Computed values

## Cs2CrI2Cl2 (space group No. 64)
r2SCAN+U+rVV10 results
energy above hull: 0.0 meV/atom
density: 4.13 g/cm³
formation energy with spin-orbit coupling: -1.629 eV/atom

## Bi2SeS2 (space group No. 166)
r2SCAN+rVV10 results
formation energy: -0.41 eV/atom

## RuCo2CuAl4 (space group No. 139), (100) surface, 3.9 Å film
HSE06 results
work function: 4.74 eV

## Ce3InS6 (space group No. 18)
r2SCAN results
magnetisation: 0.050 T

## CaPdCd (space group No. 62)
r2SCAN results
lattice constant a: 7.272 Å
lattice constant b: 4.332 Å
lattice constant c: 8.499 Å

## C9H7NO4Zn (space group No. 15), F_O, site 8f at 0.06 0.1 0.57
r2SCAN+rVV10 with HSE06 band edges results
unpaired electrons (charge +1): 0.00
unpaired electrons (charge 0): 1
unpaired electrons (charge -1): 0.00

## TaVNiIr (space group No. 47)
r2SCAN results
states at Fermi level with spin-orbit coupling: 0.57 per eV per atom
cohesive energy with spin-orbit coupling: 6.21 eV/atom

## Ba2AlSbO6 (space group No. 225), at 300 K
r2SCAN results
median free path (heat carriers): 60 nm
median speed (heat carriers): 3.7 km/s
median lifetime (heat carriers): 12 ps

## In3PO4 (space group No. 173), C_O, site 2b at 1/3 2/3 0.19
r2SCAN with HSE06 band edges results
remark: further charges may be stable
transition level above valence band (-1/-2): 0.81 eV
transition level below conduction band (-1/-2): 0.37 eV

## CdHg3O4 (space group Pm), +1% biaxial strain in the (010) plane
HSE06+D3(BJ) results
computed band gap: 1.43 eV

## RuB (space group P-6m2), +1% biaxial strain in the (10-10) plane
HSE06 results
computed band gap: 0.00 eV

## cubic Laves phase NbCr2, Cd_Cr, 1 in 16
OFR2 results
substitution energy: 1.80 eV

## bixbyite In2O3 (space group Ia-3), Si on In's site next to Zn on In's site
PBE0 results
transition level above valence band (+1/0): 1.33 eV

## K2AgAs (space group No. 63)
HSE06 results
electronic permittivity: 6.02
refractive index: 2.45
birefringence: 0.501
reflectance below the gap: 0.177
electronic polarisability: 17.3 Å³ per formula unit

## Fe2OF3 (space group No. 63)
HSE06 results
sizes of the largest moments within atomic spheres (Fe): 4.01 μB
sizes of the largest moments within atomic spheres (O): 0.21 μB

## LiCaO (space group No. 131)
r2SCAN results
contrast of the reflectance between polarisations at 633 nm: 29 points
redness a* less yellowness b*: -12

## Cr3Pt (space group Pm-3m)
r2SCAN results
remark: without LO-TO splitting
highest zone-center phonon: 273 cm-1

## a-Al2O3-MgO-La2O3 (molar ratio 56.5:38.7:4.8)
r2SCAN+rVV10 results
remark: a learned potential made the glass
density: 3.38 g/cm³

## Hf3ZrZnGa11 (space group P4mm)
r2SCAN results
colour CIELAB (L*): 82
colour CIELAB (a*): -1
colour CIELAB (b*): -1
colour CIELAB (C*): 1

## C15H15O2RuS (space group No. 2)
r2SCAN+rVV10 results
mean Bader basin volume (Ru): 14.6 Å³
mean Bader basin volume (H): 6.6 Å³
mean Bader basin volume (C): 9.9 Å³
mean Bader basin volume (O): 19.6 Å³
mean Bader basin volume (S): 26.2 Å³

## BeCdSi2P4 (space group I-4)
HSE06 with spin-orbit coupling where it matters, averaged at 300 K, over all directions results
mean hole mass in HSE06: 0.52 mₑ

## Pb4ZrTi3O12 (space group I4mm), (310) surface, ending in half a plane of O over Pb2Ti2O2, from the bulk band edges
r2SCAN results
surface ionization energy: 6.12 eV

## Sc2ZnGeN4 (space group No. 82), +2.4% biaxial strain in the (110) plane
PBEsol results
lowest optical phonon at the zone centre (negative if imaginary): 165.1 cm⁻¹
mean electronic relative permittivity: 6.723
long-wavelength refractive index (mean over directions): 2.593

## film of Tc on amorphous Al2O3
r2SCAN results
remark: a learned potential made the glass; this method failed a lab check: effective work function on HfO₂
effective work function: 4.171 eV